Computed values

formula, space group, method, result
W₅Sn, "Cmmm, #65", r2SCAN meta-GGA, cell volume V 198.7 Å³; number of atoms in the cell 12
NaCa3Mn4HSi8O23, P1, r2SCAN+U, unit cell volume (80 atoms) 924.0 Å³